[r2SCAN+rVV10] GaSnO(BO3) (Pmn21): volume of the conventional unit cell = 352.2 Å³, number of formula units Z = 4
[GGA-PBEsol] orthorhombic nickel germanide: cell volume V (Z = 4) = 105.0 Å³, volume per atom = 13.12 Å³
[rev-vdW-DF2] hcp ruthenium (P63/mmc): cell volume (2 atoms) = 27.13 Å³
[PET-OMat-S (machine-learned potential)] RuNb3 (P21/m): conventional cell volume = 137.5 Å³, number of formula units Z = 2
[GFN1-xTB (tight binding)] W3PtS2Se6 (P3m1): cell volume = 213.6 Å³, number of formula units Z = 1
[DFT-LDA] SnGeSSe (Pmc21): unit cell volume = 178.8 Å³, number of atoms in the cell = 8
[HSE] SrCaC4N4S4 (C2): volume of the conventional unit cell = 525.1 Å³, number of formula units Z = 2, volume per atom = 18.75 Å³
[r²SCAN] Ni4Sn5Ge3 (P-43m): unit-cell volume = 219.9 Å³, number of formula units Z = 1, volume per atom = 18.32 Å³
[PET-OMAD-S+D3(BJ) (machine-learned potential)] yttrium aluminum tungsten oxide (YAlWO6) (P312): conventional cell volume (9 atoms) = 103.6 Å³
[r²SCAN] PuMgRuRh intermetallic (F-43m): unit cell volume (16 atoms) = 275.5 Å³
[GGA-PBEsol] barium palladium oxide (BaPdO3) (P6322): cell volume = 166.6 Å³, number of formula units Z = 2
[r2SCAN+D3(BJ)] C15H10O2 (P-1): cell volume V = 498.6 Å³, number of formula units Z = 2
[r²SCAN] CsZr3ON3 (Pmn21): unit cell volume = 231.0 Å³, number of atoms in the cell = 16, volume per atom = 14.44 Å³
[PET-MAD-S 1.6+D3(BJ) (machine-learned potential)] zirconium titanium sulfide (Zr2TiS6) (C2/m): unit cell volume = 387.8 Å³, number of formula units Z = 2, volume per atom = 21.55 Å³
[r²SCAN] SnSiC4P8 (P-43m): unit cell volume (14 atoms) = 835.4 Å³
[r2SCAN+D4] fcc lead: unit cell volume (4 atoms) = 123.0 Å³